Calculated properties

AsBe₃KTe₃Zn (P3m1, trigonal) | r2SCAN meta-GGA | conventional cell volume (9 atoms): 214.3 Å³
Cs3Rb2CuSb2 (R-3m) | r2SCAN meta-GGA | unit cell volume (hexagonal axes, Z = 3): 1014 Å³
Ga₃Mg (Pm3̄m, cubic) | DFT (PBEsol) | cell volume (4 atoms): 70.83 Å³
Br₄Cl₄HfZr (P2, monoclinic) | rev-vdW-DF2 | unit cell volume (10 atoms): 298.8 Å³
Al₅As₂P₃ (R3m, rhombohedral) | GFN1-xTB (tight binding) | unit-cell volume (hexagonal axes): 644.7 Å³ | number of formula units Z: 3 | volume per atom: 21.49 Å³
IrLiSiTi (F4̄3m, cubic) | TPSS | volume of the conventional unit cell: 211.5 Å³ | number of atoms in the cell: 16
F₆Li₂Te (P312, trigonal) | SevenNet-0 (machine-learned potential) | cell volume (9 atoms): 114.3 Å³ | volume per atom: 12.70 Å³
YCuO3 (R-3c) | SevenNet-0 (machine-learned potential) | unit cell volume (hexagonal axes): 329.2 Å³ | number of formula units Z: 6
C5H5I3GaN (P21/c) | HSE06+D3(BJ) | volume of the unit cell (60 atoms): 1110 Å³
Ag₂Au₃In (P2/m, monoclinic) | DFT (PBEsol) | unit-cell volume (12 atoms): 210.6 Å³
CdHgSSe (R3m, rhombohedral) | DFT (PBE) | unit cell volume (hexagonal axes, 12 atoms): 340.7 Å³ | volume per atom: 28.39 Å³
Ag2LiRhH6 (P-3m1) | DFT (PBEsol) | unit cell volume: 117.3 Å³ | number of formula units Z: 1
C₁₀H₇F₂NO₃S (P1̄, triclinic) | rVV10 | unit cell volume (Z = 2): 522.0 Å³ | volume per atom: 10.88 Å³
Pd₂RhTe₆ (C2/m, monoclinic) | r²SCAN+rVV10 | unit cell volume: 482.2 Å³ | number of atoms in the cell: 18
Be₂Cd₅S₈Zn (C2, monoclinic) | r2SCAN meta-GGA | unit cell volume: 684.1 Å³ | number of formula units Z: 2 | volume per atom: 21.38 Å³
CaF₅Mn (C2/c, monoclinic) | r²SCAN+U+rVV10 | cell volume V (28 atoms): 401.2 Å³ | volume per atom: 14.33 Å³